Computed values

r2SCAN meta-GGA gives CdCrGeO5 in C2/c (remark: another spin order may be lower) a total magnetic moment of 2.0 μB/formula unit. r2SCAN meta-GGA predicts that RbIF₈ in I4mm, #107 has a total spin moment of 0.00 μB per formula unit. r2SCAN+rVV10 predicts that In₅P₃S₃ in Cm, #8 has a magnetic moment of 0.00 μB/formula unit. r2SCAN+rVV10 predicts that Rb₂LiYCl₆ in Fm-3m, #225 has a magnetic moment of 0.00 μB per formula unit. r2SCAN meta-GGA gives Y6Fe4AgAu in I4/mmm (remark: doubtful: it relaxed to a cell whose proportions differ from the given one's by over 8%; another spin order may be lower) a total spin moment of 7.40 μB per formula unit. DFT (PBEsol) gives Pd₃Pt₂ in I4/mmm, #139 a total magnetic moment of 0.00 μB per formula unit. r2SCAN meta-GGA predicts that Fe₆In₂Sn₃Pb in Imm2, #44 (remark: not the ground state) has a net moment of 13.76 μB/formula unit. r2SCAN meta-GGA gives CoMn4O8 in C2/m a magnetic moment of 3.00 μB per formula unit. r2SCAN meta-GGA predicts that MgBe2Te3 in Cc has a magnetic moment per formula unit of 0.00 μB. DFT (PBEsol) gives HoVO4 in I41/a (remark: 4f moments left out) a total magnetic moment of 0.00 μB/formula unit. DFT-LDA predicts that Cs2RuF6 in Fm-3m (remark: another spin order may be lower) has a net moment of 2.00 μB/formula unit. r2SCAN meta-GGA predicts that BaSi₂O₂N₂ in P2₁/c, #14 has a total spin moment of 0.00 μB/formula unit.